Simulation summary

monoclinic TlYSn2Br8 in P2/m; r2SCAN+rVV10; energy above the convex hull: 69 meV atom⁻¹; cohesive energy of the solid: 3.35 eV atom⁻¹; theoretical density: 4.60 g/cc; formation energy per atom including spin-orbit coupling: -1.210 eV atom⁻¹